First-principles data

| Compound | Symmetry | Method | Result |
|---|---|---|---|
| As$_4$Ga$_3$In | Amm2 | PET-OMat-S+D3(BJ) (machine-learned potential) | volume of the conventional unit cell 411.3 Å³; number of formula units Z 2 |
| CaC2-type lutetium dicarbide | - | r²SCAN | volume of the conventional unit cell 76.75 Å³; number of formula units Z 2; volume per atom 12.79 Å³ |
| Nb$_3$PdV$_4$ | Im$\bar{3}$m | DFT-LDA | volume of the conventional unit cell (Z = 2) 230.1 Å³ |
| Co$_4$Mn$_4$Rh$_4$Sb$_3$Sn | Cmmm | r²SCAN | volume of the conventional unit cell (32 atoms) 465.9 Å³ |
| AgAuPdSn | Pmn2$_1$ | GGA-PBEsol | volume of the conventional unit cell 138.4 Å³; number of atoms in the cell 8 |
| Ru2CuAl6 | P-3m1 | GGA-PBEsol | volume of the conventional unit cell (9 atoms) 146.2 Å³; volume per atom 16.24 Å³ |
| In$_5$N$_6$Sc | Cm | PET-OMAD-S (machine-learned potential) | volume of the conventional unit cell 366.9 Å³; number of atoms in the cell 24 |
| cubic boron monoarsenide | F$\bar{4}$3m | r²SCAN | volume of the conventional unit cell (8 atoms) 109.4 Å³ |